DFT results

Fr1 H4 P1 (Cmcm) was studied in r²SCAN, where its V_zz at the Fr nucleus equals -20.0 ×10²¹ V/m², its EFG asymmetry (Fr) equals 0.12, its V_zz at the P nucleus equals -12.8 ×10²¹ V/m² and its EFG asymmetry (P) equals 0.77.

C12H36Br8N6O2Pd3 (P-1) was studied in r2SCAN+rVV10, where its V_zz at the O nucleus equals -14.1 ×10²¹ V/m², its EFG asymmetry (O) equals 0.81, its magnitude of e²qQ/h at the O site equals 8.72 MHz and its highest O NQR frequency equals 2.38 MHz.